DFT results

CrS₂ (chromium disulfide) (I4̄2d) / PET-OMat-S (machine-learned potential) / volume of the conventional unit cell (Z = 4): 288.0 Å³
cubic potassium fluorosilicate (Fm3̄m) / r2SCAN meta-GGA / volume of the conventional unit cell: 519.1 Å³ / number of atoms in the cell: 36
Y₆UO₁₂ (yttrium uranium oxide) (R3̄) / r2SCAN meta-GGA / volume of the conventional unit cell (hexagonal axes, 57 atoms): 803.0 Å³ / volume per atom: 14.09 Å³
half-Heusler LiInSi / AM05 / volume of the conventional unit cell (Z = 4): 241.6 Å³
FeCo3 (Pm-3m) / MEAM (force field) / volume of the conventional unit cell: 45.34 Å³ / number of atoms in the cell: 4 / volume per atom: 11.34 Å³
LiAuH₂ (lithium gold hydride) (R3̄m) / GGA-PBEsol / volume of the conventional unit cell (hexagonal axes, 12 atoms): 120.6 Å³ / volume per atom: 10.05 Å³
TlGaTeS (Fmmm) / r2SCAN meta-GGA / volume of the conventional unit cell: 912.0 Å³ / number of formula units Z: 8 / volume per atom: 28.50 Å³
SrNiGe (strontium nickel germanide) (Pnma) / r2SCAN meta-GGA / volume of the conventional unit cell (12 atoms): 270.5 Å³
KNa₂Ga₃Te₆ (potassium sodium gallium telluride) (C2/m) / r2SCAN meta-GGA / volume of the conventional unit cell: 693.8 Å³ / number of atoms in the cell: 24
YScO₃ (yttrium scandate) (P3m1) / SevenNet-0 (machine-learned potential) / volume of the conventional unit cell (5 atoms): 63.48 Å³
Ta₂V₂Si₄SbP₃ (I4mm) / GGA-PBEsol / volume of the conventional unit cell (24 atoms): 353.5 Å³
Cu₃CdTi₄O₁₂ (copper cadmium titanium oxide) (Im3̄) / RPBE / volume of the conventional unit cell: 425.2 Å³ / number of formula units Z: 2
Ra₂RuH₆ (radium ruthenium hydride) (P6₃mc) / r²SCAN+rVV10 / volume of the conventional unit cell: 263.9 Å³ / number of atoms in the cell: 18 / volume per atom: 14.66 Å³
ScCoSi (scandium cobalt silicide) (P4/nmm) / optB88-vdW+U / volume of the conventional unit cell (Z = 2): 90.86 Å³ / volume per atom: 15.14 Å³
intermetallic Fe₈Cd (I4/mmm) / GGA-PBEsol / volume of the conventional unit cell: 217.3 Å³ / number of formula units Z: 2
γ-Zn3(PO4)2 (P21/c) / r2SCAN meta-GGA / volume of the conventional unit cell: 318.8 Å³ / number of atoms in the cell: 26 / volume per atom: 12.26 Å³